{"formula": "FeSi-type PdAl", "xc": "r²SCAN", "vibrational entropy at 50 K [J/(mol K)]": 3.8, "vibrational entropy at 100 K [J/(mol K)]": 16.0, "vibrational entropy at 200 K [J/(mol K)]": 39.8, "vibrational entropy at 298 K [J/(mol K)]": 57.2, "vibrational entropy at 600 K [J/(mol K)]": 90.4, "vibrational entropy at 1000 K [J/(mol K)]": 115.4}
{"formula": "Zr2NiP2", "sg": "P6_3/mmc, no. 194", "xc": "PBEsol+DMFT", "Sommerfeld coefficient γ [mJ/(mol K²)]": 1.595}
{"formula": "CeNiC2", "sg": "Amm2, no. 38", "xc": "r²SCAN", "E above hull [meV atom⁻¹]": 0.0, "cohesive energy [eV/atom]": 6.30, "DOS(EF) [per eV per atom]": 0.45, "γ_bare [mJ/(mol K²)]": 4.28, "density [g/cc]": 7.02}
{"formula": "A15 Mo3Al", "xc": "PBEsol+DMFT", "Sommerfeld coefficient γ [mJ/(mol K²)]": 4.432}
{"formula": "Cr3WTi2C6", "sg": "C2/m, no. 12", "case": "-3% uniaxial strain parallel to [010]", "xc": "PBEsol+DMFT", "Sommerfeld coefficient γ [mJ/(mol K²)]": 37.08}
{"formula": "Co3Pt2Ni3", "sg": "Pmmm, no. 47", "xc": "PBEsol+DMFT", "Sommerfeld coefficient γ [mJ/(mol K²)]": 190.00}
{"formula": "Ni3Cu4", "sg": "C2/m", "xc": "PBEsol+DMFT", "Sommerfeld coefficient γ [mJ/(mol K²)]": 36.624}
{"formula": "La4RhSe2S", "sg": "P2/m", "xc": "r2SCAN+rVV10", "E above hull [meV atom⁻¹]": 45, "cohesive energy [eV/atom]": 5.81, "DOS(EF) [per eV per atom]": 0.69, "γ_bare [mJ/(mol K²)]": 13.04, "density [g/cc]": 6.45}
{"formula": "Rh3Sn", "sg": "I4/mmm, no. 139", "xc": "PBEsol+DMFT", "Sommerfeld coefficient γ [mJ/(mol K²)]": 19.716}
{"formula": "Nb3WMo4", "sg": "P4/mmm, no. 123", "xc": "r²SCAN", "E above hull [meV atom⁻¹]": 10, "cohesive energy [eV/atom]": 6.34, "DOS(EF) [per eV per atom]": 0.52, "γ_bare [mJ/(mol K²)]": 9.76, "density [g/cc]": 10.68, "heat of formation with spin-orbit effects included [eV/atom]": -0.109}
{"formula": "TiW2CrN2", "sg": "P4mm, no. 99", "xc": "PBEsol+DMFT", "Sommerfeld coefficient γ [mJ/(mol K²)]": 4.578}
{"formula": "Sc2MoSi2", "sg": "P4/mbm, no. 127", "xc": "r2SCAN, quasi-harmonic to first order, at constant pressure, with the electrons' part, if any", "heat capacity at constant pressure at room temperature (r2SCAN) [J/(mol K)]": 113.0}
{"formula": "K2Cu2Cl5", "sg": "Ima2, no. 46", "xc": "r2SCAN+U+rVV10", "E above hull [meV atom⁻¹]": 17, "DOS(EF) [per eV per atom]": 0.29, "γ_bare [mJ/(mol K²)]": 6.03, "density [g/cc]": 2.88}
{"formula": "ReRu3", "sg": "P63/mmc", "xc": "PBEsol+DMFT", "Sommerfeld coefficient γ [mJ/(mol K²)]": 6.348}
{"formula": "LiSrBO3", "sg": "P2_1/c, no. 14", "xc": "r²SCAN", "isochoric molar heat capacity at 50 K [J/(mol K)]": 15.0, "isochoric molar heat capacity at 100 K [J/(mol K)]": 43.8, "isochoric molar heat capacity at 200 K [J/(mol K)]": 80.4, "isochoric molar heat capacity at 298 K [J/(mol K)]": 101.4, "isochoric molar heat capacity at 600 K [J/(mol K)]": 130.2, "isochoric molar heat capacity at 1000 K [J/(mol K)]": 141.6}
{"formula": "La4MnSi3O13", "sg": "P63", "xc": "r2SCAN+U", "vibrational entropy at 50 K [J/(mol K)]": 29, "vibrational entropy at 100 K [J/(mol K)]": 111, "vibrational entropy at 200 K [J/(mol K)]": 281, "vibrational entropy at 298 K [J/(mol K)]": 420, "vibrational entropy at 600 K [J/(mol K)]": 722, "vibrational entropy at 1000 K [J/(mol K)]": 974}